## Ba$_{7}$H$_{12}$I$_{2}$ in #174
r2SCAN meta-GGA results
energy above hull: 5 meV/atom
cohesive energy: 3.01 eV/atom
density: 4.56 g/cm³
formation energy with spin-orbit coupling: -0.870 eV/atom

## tetragonal Cu$_{3}$AsS$_{4}$
r2SCAN + spin-orbit coupling results
remark: The undoped crystal's own electrons and holes change the coefficient by 10 μV/K or more up to 10²⁰ per cm³ at 300 K, up to 10²⁰ at 600 K and up to 10²¹ at 900 K, and the second set's often at heavier doping and lower temperature too. Those values hang on the overlap, and on giving electrons and holes the same relaxation time. r2SCAN can close a real gap. HSE06 gives these bands a gap of 0.72 eV
undoped carriers of each sign (300 K): 2.1e+19 per cm³
undoped carriers of each sign (600 K): 7.4e+19 per cm³
undoped carriers of each sign (900 K): 1.7e+20 per cm³

## Sr$_{4}$CoSbO$_{8}$ in #65
r2SCAN+U results
volume: 14 Å³/atom

## Ca$_{2}$Mg$_{4}$Zn$_{3}$ in #12
r2SCAN meta-GGA results
elastic constant (C44): 21.5 GPa
elastic constant (C55): 19.7 GPa
elastic constant (C66): 18.6 GPa
elastic constant (C15): -4.3 GPa
elastic constant (C25): 7.8 GPa
elastic constant (C35): 1.6 GPa

## WMoSi$_{4}$ in #12
r2SCAN meta-GGA results
plasma frequency: 2.56 eV
rms Fermi velocity: 7.12 ×10⁵ m/s
resistivity times mean free path: 53.9 ×10⁻¹⁶ Ω m²
lowest plasma frequency: 2.41 eV
highest plasma frequency: 2.84 eV
resistivity times mean free path along best axis: 46.6 ×10⁻¹⁶ Ω m²

## Nb$_{2}$NiSe$_{6}$ in #12
r2SCAN+rVV10 results
bulk modulus: 41 GPa

## SrCu$_{6}$Si$_{2}$ in #123
r2SCAN meta-GGA results
colour CIELAB (L*): 80
colour CIELAB (a*): 1
colour CIELAB (b*): 4
colour CIELAB (C*): 5

## Sr$_{3}$Au$_{4}$Si$_{2}$ in #12
r2SCAN meta-GGA results
elastic constant (C11): 95.4 GPa
elastic constant (C12): 43.4 GPa
elastic constant (C13): 43.5 GPa
elastic constant (C22): 140 GPa
elastic constant (C23): 48.8 GPa
elastic constant (C33): 99.9 GPa